First-principles data

According to r2SCAN+rVV10, GaAlCl4 (Pnna) has an elastic stiffness constant C11 of 32.5 GPa, an elastic stiffness constant C12 of 12.9 GPa, an elastic stiffness constant C13 of 9.7 GPa, an elastic stiffness constant C22 of 24.8 GPa, an elastic stiffness constant C23 of 7.4 GPa and an elastic stiffness constant C33 of 28.5 GPa.
At the r2SCAN+rVV10 level, Sr3TeSe2 (P-3m1) shows an elastic stiffness constant C11 of 77.7 GPa, an elastic stiffness constant C12 of 21.4 GPa, an elastic stiffness constant C13 of 29.5 GPa, an elastic stiffness constant C33 of 69.9 GPa, an elastic stiffness constant C44 of 36.6 GPa and an elastic stiffness constant C14 of 11.0 GPa.
At the r2SCAN+rVV10 level, InGaS2 (C2/c) shows an elastic stiffness constant C11 of 42.5 GPa, an elastic stiffness constant C12 of 9.6 GPa, an elastic stiffness constant C13 of 30.9 GPa, an elastic stiffness constant C22 of 38.8 GPa, an elastic stiffness constant C23 of 17.5 GPa and an elastic stiffness constant C33 of 76.1 GPa.
According to r2SCAN meta-GGA, Sc2MgPd4Al (P4/mmm) has an elastic stiffness constant C11 of 190 GPa, an elastic stiffness constant C12 of 80.9 GPa, an elastic stiffness constant C13 of 108 GPa, an elastic stiffness constant C33 of 157 GPa, an elastic stiffness constant C44 of 51.9 GPa and an elastic stiffness constant C66 of 24.7 GPa.
At the r2SCAN meta-GGA level, Ca5Rh2Au (I4/mcm) shows an elastic stiffness constant C11 of 70.3 GPa, an elastic stiffness constant C12 of 32.7 GPa, an elastic stiffness constant C13 of 32.8 GPa, an elastic stiffness constant C33 of 45.0 GPa, an elastic stiffness constant C44 of 18.7 GPa and an elastic stiffness constant C66 of 24.5 GPa.
At the r2SCAN meta-GGA level, Ca3Ni4Si4 (I-43m) shows an elastic stiffness constant C11 of 186 GPa, an elastic stiffness constant C12 of 63.2 GPa and an elastic stiffness constant C44 of 50.8 GPa.
According to r2SCAN meta-GGA, ScPt7 (Fm-3m) has an elastic stiffness constant C11 of 313 GPa, an elastic stiffness constant C12 of 207 GPa and an elastic stiffness constant C44 of 85.3 GPa.
According to r2SCAN meta-GGA, BaTi4(PO4)6 (R-3) has an elastic stiffness constant C15 of -1.9 GPa.
According to r2SCAN+rVV10, Cs2PdAs2 (Cmcm) has an elastic stiffness constant C44 of 10.7 GPa, an elastic stiffness constant C55 of 8.6 GPa and an elastic stiffness constant C66 of 15.2 GPa.
According to r2SCAN meta-GGA, jarlite-type Na2Sr7Al6F34 has an elastic stiffness constant C44 of 33.0 GPa, an elastic stiffness constant C55 of 37.3 GPa, an elastic stiffness constant C66 of 42.3 GPa, an elastic stiffness constant C15 of 0.8 GPa, an elastic stiffness constant C25 of 2.9 GPa and an elastic stiffness constant C35 of -6.9 GPa.
According to r2SCAN meta-GGA, PrRu2Ge2 (I4/mmm) has an elastic stiffness constant C11 of 235 GPa, an elastic stiffness constant C12 of 103 GPa, an elastic stiffness constant C13 of 83.6 GPa, an elastic stiffness constant C33 of 187 GPa, an elastic stiffness constant C44 of 67.5 GPa and an elastic stiffness constant C66 of 92.7 GPa.
At the r2SCAN meta-GGA level, AgMgO2 (Cmmm) shows an elastic stiffness constant C44 of 65.2 GPa, an elastic stiffness constant C55 of 24.0 GPa and an elastic stiffness constant C66 of 18.8 GPa.
At the r2SCAN meta-GGA level, Li10B14O25Cl2 (F23) shows an elastic stiffness constant C11 of 200 GPa, an elastic stiffness constant C12 of 60.2 GPa and an elastic stiffness constant C44 of 89.3 GPa.
According to r2SCAN meta-GGA, Ca3MgRh (C2/m) has an elastic stiffness constant C44 of 25.4 GPa, an elastic stiffness constant C55 of 18.6 GPa, an elastic stiffness constant C66 of 9.2 GPa, an elastic stiffness constant C15 of -0.3 GPa, an elastic stiffness constant C25 of -1.7 GPa and an elastic stiffness constant C35 of -0.8 GPa.
According to r2SCAN meta-GGA, HfSiSe (P4/nmm) has an elastic stiffness constant C11 of 240 GPa, an elastic stiffness constant C12 of 55.8 GPa, an elastic stiffness constant C13 of 33.1 GPa, an elastic stiffness constant C33 of 19.7 GPa, an elastic stiffness constant C44 of 44.4 GPa and an elastic stiffness constant C66 of 105 GPa.
According to r2SCAN+rVV10, AsP3 (Cm) has an elastic stiffness constant C11 of 32.5 GPa, an elastic stiffness constant C12 of 13.7 GPa, an elastic stiffness constant C13 of 33.5 GPa, an elastic stiffness constant C22 of 165 GPa, an elastic stiffness constant C23 of 17.7 GPa and an elastic stiffness constant C33 of 98.2 GPa.